Q: What does r²SCAN+rVV10 shifted to the HSE06 gap give for C5H5BF3NO (space group P-1, triclinic)?
A: The refractive index at long wavelengths is 1.72, the electronic permittivity is 2.97, the refractive index at 589 nm is 1.80, the birefringence at long wavelengths is 0.578, the birefringence at 589 nm is 0.728 and the onset of direct absorption at 1 per μm is 3.84 eV.

Task: estimate the r²SCAN+U shifted to the HSE06 gap result for NaLi2VF6 (space group R3, rhombohedral).
Answer: refractive index at long wavelengths 1.44, electronic permittivity 2.07, refractive index at 589 nm 1.45, birefringence at long wavelengths 0.007, birefringence at 589 nm 0.008 and Abbe number 78

Q: What does r²SCAN+rVV10 shifted to the HSE06 gap give for C20H14ClNO4 (space group P-1)?
A: The refractive index at long wavelengths is 1.85, the electronic permittivity is 3.41, the refractive index at 589 nm is 1.92, the birefringence at long wavelengths is 0.334, the birefringence at 589 nm is 0.421 and the Abbe number is 13.

Q: What does r²SCAN+rVV10 shifted to the HSE06 gap give for Tl3LaSm2Te6 (space group C2/m)?
A: The refractive index at long wavelengths is 2.94, the electronic permittivity is 8.67, the refractive index at 589 nm is 3.40, the birefringence at long wavelengths is 0.025, the birefringence at 589 nm is 0.016 and the onset of direct absorption at 1 per μm is 2.35 eV.